trigonal HfNi2P2 [P-3m1, #164] was studied in r2SCAN, where its energy above hull equals 10 meV/atom, its cohesive energy equals 5.43 eV/atom, its states at Fermi level equals 0.51 per eV per atom, its unenhanced Sommerfeld coefficient equals 6.00 mJ/(mol K²), its density equals 8.43 g/cm³ and its formation energy with spin-orbit coupling equals -0.935 eV/atom.

Within r2SCAN, orthorhombic Sr3Au3Zn2 [Cmcm, #63] is found to have an energy above hull of 15 meV/atom, a cohesive energy of 2.98 eV/atom, a states at Fermi level of 0.54 per eV per atom, an unenhanced Sommerfeld coefficient of 10.24 mJ/(mol K²), a density of 8.08 g/cm³ and a formation energy with spin-orbit coupling of -0.661 eV/atom.

hexagonal BaHg2 [P6/mmm, #191] was studied in r2SCAN, where its energy above hull equals 0.0 meV/atom, its cohesive energy equals 1.57 eV/atom, its states at Fermi level equals 0.83 per eV per atom, its unenhanced Sommerfeld coefficient equals 5.85 mJ/(mol K²), its density equals 9.24 g/cm³ and its formation energy with spin-orbit coupling equals -0.638 eV/atom.

Within r2SCAN, trigonal Ti4Al2CO [P-3m1, #164] is found to have an energy above hull of 55 meV/atom, a cohesive energy of 5.73 eV/atom, a states at Fermi level of 0.41 per eV per atom, an unenhanced Sommerfeld coefficient of 7.68 mJ/(mol K²) and a density of 4.25 g/cm³.

monoclinic CaY2HfP4 [P2/m, #10] was studied in r2SCAN, where its energy above hull equals 62 meV/atom, its cohesive energy equals 5.38 eV/atom, its states at Fermi level equals 0.11 per eV per atom, its unenhanced Sommerfeld coefficient equals 2.16 mJ/(mol K²), its density equals 4.97 g/cm³ and its formation energy with spin-orbit coupling equals -1.601 eV/atom.

orthorhombic La4AuGeN [Cmcm, #63] was studied in r2SCAN, where its energy above hull equals 57 meV/atom, its cohesive energy equals 4.96 eV/atom, its states at Fermi level equals 0.16 per eV per atom, its unenhanced Sommerfeld coefficient equals 2.66 mJ/(mol K²), its density equals 7.20 g/cm³ and its formation energy with spin-orbit coupling equals -0.999 eV/atom.

Within r2SCAN, cubic TiTaMoRu [F-43m, #216] is found to have an energy above hull of 80 meV/atom, a cohesive energy of 6.58 eV/atom, a states at Fermi level of 0.87 per eV per atom, an unenhanced Sommerfeld coefficient of 8.16 mJ/(mol K²), a density of 11.37 g/cm³ and a formation energy with spin-orbit coupling of -0.441 eV/atom.

Within r2SCAN, MgTiPd2Al2 [P-3m1] is found to have an energy above hull of 96 meV/atom, a cohesive energy of 4.25 eV/atom, a states at Fermi level of 0.58 per eV per atom, an unenhanced Sommerfeld coefficient of 8.16 mJ/(mol K²) and a density of 5.90 g/cm³.

orthorhombic Mg5In4Sn2 [Pbam, #55] was studied in r2SCAN, where its energy above hull equals 87 meV/atom, its cohesive energy equals 2.33 eV/atom, its states at Fermi level equals 0.38 per eV per atom, its unenhanced Sommerfeld coefficient equals 9.8 mJ/(mol K²), its density equals 5.16 g/cm³ and its formation energy with spin-orbit coupling equals -0.088 eV/atom.

Within r2SCAN, tetragonal BaYSn2 [P4/mmm, #123] is found to have an energy above hull of 108 meV/atom, a cohesive energy of 3.91 eV/atom, a states at Fermi level of 0.48 per eV per atom, an unenhanced Sommerfeld coefficient of 4.56 mJ/(mol K²), a density of 6.00 g/cm³ and a formation energy with spin-orbit coupling of -0.745 eV/atom.

tetragonal BaCuSe2 [P4/nmm, #129] was studied in r2SCAN+rVV10, where its energy above hull equals 0.0 meV/atom, its cohesive energy equals 4.26 eV/atom, its states at Fermi level equals 0.33 per eV per atom, its unenhanced Sommerfeld coefficient equals 3.08 mJ/(mol K²) and its density equals 5.94 g/cm³.

Within r2SCAN, Sc4SiTe2Se [P2/m] is found to have an energy above hull of 5 meV/atom, a cohesive energy of 4.85 eV/atom, a states at Fermi level of 0.47 per eV per atom, an unenhanced Sommerfeld coefficient of 8.80 mJ/(mol K²), a density of 4.90 g/cm³ and a formation energy with spin-orbit coupling of -1.361 eV/atom.

Within r2SCAN, cubic CaPd7 [Fm-3m, #225] is found to have an energy above hull of 4 meV/atom, a cohesive energy of 4.13 eV/atom, a states at Fermi level of 1.44 per eV per atom, an unenhanced Sommerfeld coefficient of 27.20 mJ/(mol K²) and a density of 10.32 g/cm³.

Within r2SCAN, orthorhombic Ca2AlSi2 [Immm, #71] is found to have an energy above hull of 74 meV/atom, a cohesive energy of 3.86 eV/atom, a states at Fermi level of 0.36 per eV per atom, an unenhanced Sommerfeld coefficient of 4.20 mJ/(mol K²) and a density of 2.50 g/cm³.

Within r2SCAN, rhombohedral Hf3Mn7Fe2 [R-3m, #166] is found to have an energy above hull of 128 meV/atom, a cohesive energy of 4.28 eV/atom, a states at Fermi level of 0.70 per eV per atom, an unenhanced Sommerfeld coefficient of 19.7 mJ/(mol K²), a density of 9.66 g/cm³ and a formation energy with spin-orbit coupling of -0.034 eV/atom.

Within r2SCAN, rhombohedral La12ZrCo7 [R-3, #148] is found to have an energy above hull of 117 meV/atom, a cohesive energy of 4.27 eV/atom, a states at Fermi level of 0.99 per eV per atom, an unenhanced Sommerfeld coefficient of 46.6 mJ/(mol K²) and a density of 6.45 g/cm³.

Within r2SCAN, tetragonal Y4CuSe3 [I4/mmm, #139] is found to have an energy above hull of 50 meV/atom, a cohesive energy of 5.06 eV/atom, a states at Fermi level of 0.70 per eV per atom, an unenhanced Sommerfeld coefficient of 13.12 mJ/(mol K²) and a density of 5.71 g/cm³.

Within r2SCAN, orthorhombic Na2CuZnF8 [Cmmm, #65] is found to have an energy above hull of 48 meV/atom, a cohesive energy of 3.41 eV/atom, a states at Fermi level of 0.40 per eV per atom, an unenhanced Sommerfeld coefficient of 11.2 mJ/(mol K²) and a density of 3.63 g/cm³.

Y3Mg4S8 [C2/m] was studied in r2SCAN, where its energy above hull equals 73 meV/atom, its cohesive energy equals 4.79 eV/atom, its states at Fermi level equals 0.15 per eV per atom, its unenhanced Sommerfeld coefficient equals 5.2 mJ/(mol K²) and its density equals 3.30 g/cm³.

Within r2SCAN, orthorhombic Ca2NiSn6 [Amm2, #38] is found to have an energy above hull of 42 meV/atom, a cohesive energy of 3.53 eV/atom, a states at Fermi level of 0.41 per eV per atom, an unenhanced Sommerfeld coefficient of 8.73 mJ/(mol K²), a density of 6.01 g/cm³ and a formation energy with spin-orbit coupling of -0.372 eV/atom.

Within r2SCAN+rVV10, monoclinic Cr3Nb5Se20 [Pm, #6] is found to have an energy above hull of 11 meV/atom, a cohesive energy of 4.33 eV/atom, a states at Fermi level of 0.20 per eV per atom, an unenhanced Sommerfeld coefficient of 13.4 mJ/(mol K²) and a density of 5.93 g/cm³.

Within r2SCAN, orthorhombic Rh8SbTe2 [Immm, #71] is found to have an energy above hull of 92 meV/atom, a cohesive energy of 4.76 eV/atom, a states at Fermi level of 0.86 per eV per atom, an unenhanced Sommerfeld coefficient of 22.2 mJ/(mol K²), a density of 11.25 g/cm³ and a formation energy with spin-orbit coupling of -0.144 eV/atom.

Within r2SCAN, tetragonal ScPd12Bi3 [P4/mmm, #123] is found to have an energy above hull of 16 meV/atom, a cohesive energy of 4.14 eV/atom, a states at Fermi level of 0.55 per eV per atom, an unenhanced Sommerfeld coefficient of 20.6 mJ/(mol K²), a density of 12.01 g/cm³ and a formation energy with spin-orbit coupling of -0.346 eV/atom.

orthorhombic K3Ag2F7 [Ccce, #68] was studied in r2SCAN, where its energy above hull equals 15 meV/atom, its cohesive energy equals 3.39 eV/atom, its states at Fermi level equals 0.23 per eV per atom, its unenhanced Sommerfeld coefficient equals 6.5 mJ/(mol K²) and its density equals 3.82 g/cm³.